formula & symmetry & theory & result \\
\hline
HfCs2F6 & #164 & PET-MAD-S 1.6 (machine-learned potential) & unit-cell volume 174.0 Å³; number of atoms in the cell 9 \\
SrTiP2O8 & #15 & r2SCAN meta-GGA & unit cell volume (48 atoms) 623.5 Å³ \\
Ga5As2Sb3 & #160 & MACE-MPA-0 (machine-learned potential) & volume of the unit cell (hexagonal axes) 821.9 Å³; number of formula units Z 3 \\
LaIr3 & R-3m & HSE06+D3 & conventional cell volume (hexagonal axes) 634.0 Å³; number of formula units Z 9 \\
NiInSb & #216 & HSE12s & unit cell volume 236.0 Å³; number of atoms in the cell 12 \\
Ca4RbP3 & #166 & r²SCAN+rVV10 & unit cell volume (hexagonal axes, Z = 3) 745.0 Å³ \\
Al2SiTe & #122 & rSCAN & conventional cell volume 421.4 Å³; number of formula units Z 4 \\
mixed-valence perovskite AuCsBr3 & - & PET-MAD-S 1.6 (machine-learned potential) & unit cell volume (Z = 4) 696.7 Å³ \\
Zr3HfN4O2 & #38 & r2SCAN meta-GGA & volume of the unit cell 353.1 Å³; number of formula units Z 2 \\
rhombohedral Sb2Se3 & - & MACE-MPA-0+D3(BJ) (machine-learned potential) & volume of the unit cell (hexagonal axes) 391.8 Å³; number of formula units Z 3; volume per atom 26.12 Å³ \\
LaSrTe2 & #62 & DFT (PBE) & unit cell volume (16 atoms) 575.8 Å³ \\
FeMg3O4 & #221 & r²SCAN+U & unit cell volume 76.48 Å³; number of atoms in the cell 8; volume per atom 9.560 Å³ \\